r2SCAN+rVV10 gives CuP10 (P-1) a density-of-states mass md* for holes of 3.4 m0, a hole effective density of states (Nv) at room temperature of 1.6e+20 cm^-3 and a ΔE(VB1–VB2) of 0.14 eV.
r2SCAN+rVV10 gives Ge4S6Si (Cc) a density-of-states mass md* for holes of 2.3 m0, a hole effective density of states (Nv) at room temperature of 8.8e+19 cm^-3 and a ΔE(VB1–VB2) of 0.13 eV.
r2SCAN+rVV10 gives NaTl2F3 (Immm) a density-of-states mass md* for holes of 1.9 m0, a hole effective density of states (Nv) at room temperature of 6.7e+19 cm^-3 and a ΔE(VB1–VB2) of 0.12 eV.
r2SCAN+rVV10 gives orthorhombic PSi (Cmc21) a density-of-states mass md* for holes of 1.6 m0, a hole effective density of states (Nv) at room temperature of 5e+19 cm^-3 and a ΔE(VB1–VB2) of 0.24 eV.
r2SCAN+rVV10 predicts that Br4LiPt (P21/c) has a density-of-states mass md* for holes of 9.6 m0, a hole effective density of states (Nv) at room temperature of 7.4e+20 cm^-3 and a splitting between the top valence band and the next same-spin band of 0.00 eV.
r2SCAN+U+rVV10 gives Br6SnV2 (C2/m) a density-of-states mass md* for holes of 3.2 m0, a hole effective density of states (Nv) at room temperature of 1.4e+20 cm^-3 and a splitting between the top valence band and the next same-spin band of 0.34 eV.